DFT results

BiB2O4F in P32, trigonal, B monovacancy (VB), site 3a at 0.02 0.4 0.45 / r2SCAN with HSE06 band edges (remark: further charges may be stable) / E_ZPL (electron capture, initial charge -2): 3.80 eV / reorganization energy for electron capture by the q = -2 defect: 1.41 eV / mean phonon energy of the q → q − 1 electron-capture transition with q = -2: 53 meV / lower-bound estimate of the Huang–Rhys parameter S for electron trapping in charge state -2: 26.6 / classical barrier height Eb for radiationless electron capture at defect charge -2: 1.01 eV / photoluminescence peak energy for radiative recombination of a conduction-band electron with the defect in charge state -2: 2.39 eV
WMoS4 in P-6m2, interstitial H / r2SCAN+rVV10 with HSE06 band edges (remark: further charges may be stable) / zero-phonon line for hole capture in charge state 0: 0.90 eV / structural relaxation energy after a defect of charge 0 captures a hole: 0.57 eV / mean phonon energy of the q → q + 1 hole-capture transition with q = 0: 38 meV / lower bound to the Huang-Rhys S factor for hole capture at a centre in charge state 0: 14.8 / classical activation barrier to radiationless hole capture at a centre of charge 0: 0.05 eV
Bi2O6Se in Ccce, orthorhombic, C on the O site (CO), site 16i at 0.16 0.18 0.41 / r2SCAN with HSE06 band edges (remark: further charges may be stable) / E_ZPL (electron capture, initial charge +2): 1.89 eV / reorganization energy for electron capture by the q = +2 defect: 1.85 eV / mean phonon energy of the q → q − 1 electron-capture transition with q = +2: 33 meV / lower-bound estimate of the Huang–Rhys parameter S for electron trapping in charge state +2: 55.9 / classical barrier height Eb for radiationless electron capture at defect charge +2: 0.00 eV
rutile SnO2, Ge on the Sn site (GeSn) / r2SCAN with HSE06 band edges / E_ZPL (electron capture, initial charge +1): 2.49 eV / reorganization energy for electron capture by the q = +1 defect: 0.91 eV / mean phonon energy of the q → q − 1 electron-capture transition with q = +1: 55 meV / lower-bound estimate of the Huang–Rhys parameter S for electron trapping in charge state +1: 16.6 / classical barrier height Eb for radiationless electron capture at defect charge +1: 0.69 eV / photoluminescence peak energy for radiative recombination of a conduction-band electron with the defect in charge state +1: 1.58 eV